Computed values

Task: estimate the HSE06 with spin–orbit coupling result for HgAsP (space group P3m1).
Answer: intrinsic charge-carrier density (ni, 300 K) 2.1e+14 per cm³, intrinsic charge-carrier density (ni, 600 K) 2e+17 per cm³ and intrinsic charge-carrier density (ni, 900 K) 2.5e+18 per cm³